DFT results

When tetragonal AuBa<sub>2</sub>Sr<sub>2</sub> (P4/mmm) is calculated with r²SCAN, the shear modulus of elasticity is 8.8 GPa, the Young's modulus (Y) is 22.6 GPa, the Poisson's ratio ν is 0.28, the mass per unit volume is 4.18 g/cc, the bulk modulus −V(∂P/∂V) is 17.2 GPa and the universal anisotropy is 0.08. We ran B1WC on rhombohedral B<sub>2</sub>CdGeO<sub>6</sub> (R-3) and found that its calculated energy gap is 5.08 eV. When monoclinic Ag<sub>2</sub>Ga<sub>2</sub>SSe<sub>3</sub> (C2) is calculated with r²SCAN, the a-axis lattice thermal conductivity at 300 K (r2SCAN, phonon BTE) is 0.60 W m-1 K-1, the κ<sub>ph</sub>(300 K) parallel to b from the Peierls–Boltzmann equation at the r²SCAN level is 0.64 W m-1 K-1, the c-axis κ<sub>lat</sub> at 300 K from first-principles Boltzmann transport (r²SCAN) is 0.56 W m-1 K-1, the phonon mean free path at 50% cumulative lattice thermal conductivity at 300 K (BTE, r2SCAN) is 4.8 nm, the average lattice thermal conductivity κ<sub>L</sub> at 300 K without isotope scattering (Boltzmann transport equation, r2SCAN) is 0.59 W m-1 K-1 and the τ<sub>4ph</sub>⁻¹/τ<sub>tot</sub>⁻¹ for heat-carrying modes (r2SCAN-BTE, T = 300 K) is 34.8 %. When tetragonal AuZr<sub>8</sub>(001) (I4/mmm) (8.4 Å thick layer) is calculated with mBEEF, the work function φ is 3.54 eV. When cubic Ca<sub>6</sub>MnO<sub>8</sub> (Fm-3m) is calculated with r2SCAN+U, the elastic constant C<sub>11</sub> is 229 GPa, the elastic constant C<sub>12</sub> is 59.6 GPa and the elastic constant C<sub>44</sub> is 71.6 GPa. When rhombohedral HfMn<sub>8</sub>Zr<sub>3</sub> (R3m) is calculated with r²SCAN, the avg. Bader charge (Hf) is 1.11 e, the avg. Bader charge (Zr) is 1.17 e and the avg. Bader charge (Mn) is -0.58 e. We ran r2SCAN+rVV10 on NH4PO2F2 (Pnma) and found that its oxygen electric field gradient (V<sub>zz</sub>) is 7.84 ×10²¹ V/m², its oxygen electric field gradient (EFG) asymmetry parameter is 0.26, its magnitude of the O quadrupole coupling constant is 4.85 MHz and its highest nuclear quadrupole resonance frequency of oxygen is 1.44 MHz. We ran r2SCAN+rVV10 on a stack of two CrAgP<sub>2</sub>S<sub>6</sub> monolayers and found that its normal stiffness per unit area is 47.4 GPa/nm, its tangential interface stiffness (K<sub>t</sub>) is 11.9 GPa/nm and its vertical gap between the layers' outermost atomic centres is 2.844 Å.